First-principles data

Formula & Method & Surface electron affinity (semilocal DFT) [eV] & Surface ionization potential (semilocal DFT) [eV] & measured \\
\hline
4H-GaSe (0001) surface & r²SCAN+rVV10 & 3.84 & 5.11 & GaSe (phase not stated): surface electron affinity 3.35 eV, surface ionisation energy 5.4 eV \\